* La5Te5S (C2/m, monoclinic): r²SCAN+rVV10 (ρλ)_max (worst transport axis) 37.5 ×10⁻¹⁶ Ω m²
* Ca2Sc2Sn2O (calcium scandium tin oxide) (I4/mmm, tetragonal): r²SCAN (ρλ)_max (worst transport axis) 175 ×10⁻¹⁶ Ω m²
* ZrTi3Nb (C2/m): r²SCAN (ρλ)_max (worst transport axis) 32.4 ×10⁻¹⁶ Ω m²
* V14FeRu intermetallic (P4/mmm, tetragonal): r²SCAN (ρλ)_max (worst transport axis) 5.94 ×10⁻¹⁶ Ω m², spin polarization of the current -12 %
* Nb2AuC (R3m): r²SCAN (ρλ)_max (worst transport axis) 11.9 ×10⁻¹⁶ Ω m²
* ScZr2Sn (Cmcm): r²SCAN (ρλ)_max (worst transport axis) 149 ×10⁻¹⁶ Ω m²
* Mg3Au2In3 intermetallic (P-62m, hexagonal): r²SCAN (ρλ)_max (worst transport axis) 12.3 ×10⁻¹⁶ Ω m²
* Sr12RhAu6 intermetallic (R-3, rhombohedral): r²SCAN (ρλ)_max (worst transport axis) 52.6 ×10⁻¹⁶ Ω m²
* V4Mo3Ru intermetallic (Pmmm, orthorhombic): r²SCAN (ρλ)_max (worst transport axis) 11.9 ×10⁻¹⁶ Ω m²
* Ta6FeRu intermetallic (I4/mmm, tetragonal): r²SCAN (ρλ)_max (worst transport axis) 24.2 ×10⁻¹⁶ Ω m²
* ordered ScHf0.5Zr0.5 (Pmm2, orthorhombic): r²SCAN (ρλ)_max (worst transport axis) 18.6 ×10⁻¹⁶ Ω m²
* CaCo2Zn intermetallic (R3m, rhombohedral): r²SCAN (ρλ)_max (worst transport axis) 43.7 ×10⁻¹⁶ Ω m², spin polarization of the current 51 %
* Mn2Rh3Pt3 intermetallic (Pmmm, orthorhombic): r²SCAN (ρλ)_max (worst transport axis) 11.8 ×10⁻¹⁶ Ω m²
* RhIr2 intermetallic (P-3m1, trigonal): r²SCAN (ρλ)_max (worst transport axis) 5.10 ×10⁻¹⁶ Ω m²
* Ba4As (Fdd2): r²SCAN+rVV10 (ρλ)_max (worst transport axis) 878 ×10⁻¹⁶ Ω m², spin polarization of the current 13 %
* Cu12ZnGe3 (P4/mmm): r²SCAN (ρλ)_max (worst transport axis) 10.5 ×10⁻¹⁶ Ω m²